Simulation summary

* Pd3Pt4Zn (No. 12): r²SCAN elastic tensor component C11 308 GPa, elastic tensor component C12 160 GPa, elastic tensor component C13 167 GPa, elastic tensor component C22 339 GPa, elastic tensor component C23 180 GPa, elastic tensor component C33 332 GPa
* PbSn3Te4 (No. 221): r2SCAN+rVV10 elastic tensor component C11 132 GPa, elastic tensor component C12 2.6 GPa, elastic tensor component C44 16.0 GPa
* HfPtGa (P-62c): r²SCAN elastic tensor component C11 300 GPa, elastic tensor component C12 126 GPa, elastic tensor component C13 129 GPa, elastic tensor component C33 251 GPa, elastic tensor component C44 99.5 GPa
* Ag2CdSnS4 (I-42m): r2SCAN+rVV10 elastic tensor component C11 69.7 GPa, elastic tensor component C12 57.1 GPa, elastic tensor component C13 55.2 GPa, elastic tensor component C33 74.6 GPa, elastic tensor component C44 16.5 GPa, elastic tensor component C66 22.5 GPa
* AuCrTe2 (R-3m): r2SCAN+rVV10 elastic tensor component C11 69.5 GPa, elastic tensor component C12 25.5 GPa, elastic tensor component C13 40.8 GPa, elastic tensor component C33 220 GPa, elastic tensor component C44 4.3 GPa, elastic tensor component C14 1.8 GPa
* Co3Sb(PO4)4 (No. 6): r2SCAN+U elastic tensor component C44 49.2 GPa, elastic tensor component C55 43.2 GPa, elastic tensor component C66 35.9 GPa, elastic tensor component C15 -1.7 GPa, elastic tensor component C25 2.8 GPa, elastic tensor component C35 -15.7 GPa
* FeNi12Si3 (No. 123): r²SCAN elastic tensor component C11 340 GPa, elastic tensor component C12 170 GPa, elastic tensor component C13 182 GPa, elastic tensor component C33 334 GPa, elastic tensor component C44 147 GPa, elastic tensor component C66 144 GPa
* CoAlCr4S8 (F-43m): r2SCAN and HSE06 elastic tensor component C11 146 GPa, elastic tensor component C12 72.3 GPa, elastic tensor component C44 51.6 GPa
* Bi11Sb (No. 8): r2SCAN+rVV10 elastic tensor component C46 10.7 GPa
* thallium lead iodide (No. 63): r2SCAN+rVV10 elastic tensor component C11 34.0 GPa, elastic tensor component C12 18.9 GPa, elastic tensor component C13 15.1 GPa, elastic tensor component C22 25.1 GPa, elastic tensor component C23 16.9 GPa, elastic tensor component C33 39.2 GPa
* Co(SO4)2 (No. 12): r2SCAN+U+rVV10 elastic tensor component C46 -1.9 GPa
* antimony telluroiodide (No. 12): r2SCAN+rVV10 elastic tensor component C46 2.0 GPa